DFT-LDA run on Hg5ZnS5Se [P2, monoclinic] finished: cell volume (12 atoms) = 289.7 Å³, volume per atom = 24.14 Å³
DFT (PBEsol) run on Pb2AlTaO6 [P4/mmm] finished: cell volume V (10 atoms) = 121.7 Å³, volume per atom = 12.17 Å³
DFT (r2SCAN) run on Mn5O8 [C2/m, monoclinic] finished: unit-cell volume = 268.3 Å³, number of formula units Z = 2
DFT (r2SCAN) run on Hf5N2 [C2/c, monoclinic] finished: unit cell volume = 461.2 Å³, number of formula units Z = 4